Simulation summary

Within PBE, LiThB (P$\bar{6}$2m, no. 189) is found to have a theoretical band gap of 0.00 eV.
TiGe (Pnma, no. 62) (spin polarisation off) was studied in r2SCAN+rVV10, where its density equals 6.33 g/cm³, its cohesive energy equals 5.15 eV/atom and its states at Fermi level equals 0.21 per eV per atom. In experiments on TiGe (orthorhombic, Pmm2), the density is 5.86 g/cm³.
Within r2SCAN+D3(BJ)-ATM, AgCu$_2$Sn (P$\bar{6}$m2, no. 187) is found to have a formation energy of 0.23 eV/atom.
Within r2SCAN, for the best-conducting or the mean polarisation, KBaRu4As4 (Cmmm) is found to have an energy of the lowest plasmon for the best-conducting or the mean polarisation of 12.96 eV.
PdCuSn$_2$ (P$\bar{3}$m1, no. 164) was studied in PET-OMat-S (machine-learned potential), where its formation energy equals -0.27 eV/atom.
Mg$_2$Mn$_2$CrO$_8$ (C2/m, no. 12) was studied in r2SCAN+U, where its volume equals 10.6 Å³/atom.
Within PBEsol, TiSiC$_2$ (R3m, no. 160) (biaxially strained by +1% in the (0001) plane) is found to have a strain normal to the (0001) plane of -0.552 %.
Within r2SCAN+U, Sr2CuUO6 (P4/mmm) is found to have a density of 6.45 g/cm³ and an energy above competing phases of 151 meV/atom.